Calculated properties

With HSE06+BSE, we obtain for NbAlO$_{4}$ in Cmmm, no. 65 a binding energy of the first direct exciton of 0.546 eV.
Calculations on PbCo$_{7}$ in I4/mmm, no. 139 with MACE-MPA-0 (machine-learned potential) yield a B$_{0}$ of 172 GPa.
Calculations on VZnLa$_{2}$O$_{6}$ in P2$_{1}$/c, no. 14 with r²SCAN+U yield a ratio of bulk to shear moduli (K/G) of 2.36, a longitudinal wave speed c$_{L}$ of 6.17 km/s, a transverse sound velocity of 3.21 km/s, an average sound velocity of 3.60 km/s, a Debye temperature (Θ$_{D}$) of 465 K and a κ$_{ph}$,min of 1.3 W/mK.
Calculations on CdTl$_{2}$GeTe$_{4}$ in I$\bar{4}$2m, no. 121 with HSE06 hybrid DFT yield a calculated band gap E$_{g}$ of 0.71 eV.